DFT results

r²SCAN+rVV10 predicts that TaNbCl2F6 (space group C2) has a unit cell volume of 334.0 Å³ and a number of formula units Z of 2. GFN1-xTB (tight binding) gives GaAl<sub>2</sub>P<sub>3</sub> (space group I-4m2, tetragonal) a unit cell volume of 261.1 Å³ and a number of formula units Z of 2. PBEsol+U predicts that CdZnTe2 (space group P3m1) has a unit cell volume of 122.7 Å³, a number of formula units Z of 1 and a volume per atom of 30.68 Å³. r²SCAN+D4 gives TaNbS4 (space group Pmmn) a unit-cell volume of 237.8 Å³, a number of formula units Z of 2 and a volume per atom of 19.82 Å³. MACE-MPA-0 (machine-learned potential) gives Sc<sub>5</sub>InN<sub>6</sub> (space group P-3m1, trigonal) a cell volume V (Z = 1) of 141.1 Å³. CHGNet 0.3.0 (machine-learned potential) predicts that Lu<sub>2</sub>Pt (space group Pnma, orthorhombic) (remark: doubtful: it relaxed to a cell whose proportions differ from the given one's by over 8%) has a unit-cell volume of 281.0 Å³, a number of atoms in the cell of 12 and a volume per atom of 23.42 Å³. HSE06 predicts that MnBeGeSiAs4 (space group I-4) has a conventional cell volume of 342.1 Å³, a number of formula units Z of 2 and a volume per atom of 21.38 Å³. r2SCAN predicts that MgPd<sub>4</sub>Al<sub>3</sub> (space group Im-3m, cubic) has a volume of the conventional unit cell of 231.5 Å³ and a number of atoms in the cell of 16.